Calculated properties

rutile titania (P4<sub>2</sub>/mnm); MACE-MPA-0 (machine-learned potential); cell volume V: 64.08 Å³; number of formula units Z: 2
Sc<sub>2</sub>Cd intermetallic (P6<sub>3</sub>/mmc); HSE06; unit cell volume (Z = 2): 137.7 Å³; volume per atom: 22.95 Å³
Bi<sub>2</sub>Se (bismuth selenide) (P-3m1); r2SCAN+rVV10; unit cell volume: 372.0 Å³; number of atoms in the cell: 12
Ta<sub>2</sub>NbMoC<sub>4</sub> (tantalum niobium molybdenum carbide) (R3m); optB88-vdW; unit cell volume (hexagonal axes, 24 atoms): 264.1 Å³
La4BiSb2Te (P2/m); r2SCAN+rVV10; volume of the unit cell (8 atoms): 279.2 Å³
Cs<sub>2</sub>RbCdF<sub>6</sub> (cesium rubidium cadmium fluoride) (C2/m); PBEsol; volume of the conventional unit cell (20 atoms): 418.5 Å³; volume per atom: 20.92 Å³
Ti<sub>2</sub>ZnN (titanium zinc nitride) (R-3m); PBEsol; unit cell volume (hexagonal axes, Z = 3): 152.1 Å³
ordered Sn<sub>0.5</sub>Si<sub>0.5</sub>C (P-4m2); LDA; cell volume V (4 atoms): 51.15 Å³; volume per atom: 12.79 Å³